DFT results

r2SCAN gives FeCo7Si16 [Fm-3m] a total magnetic moment of 0.00 μB/formula unit. r2SCAN predicts that orthorhombic Zr2V3Co intermetallic [Amm2] has a total magnetic moment of 0.25 μB per formula unit. r2SCAN+rVV10 gives monoclinic BaYMnTe4 (barium yttrium manganese telluride) [P2_1/m] a magnetic moment of 0.00 μB per formula unit. r2SCAN gives monoclinic LuTh3Cr8Al6C6 [Cm] a magnetic moment of 0.11 μB per formula unit.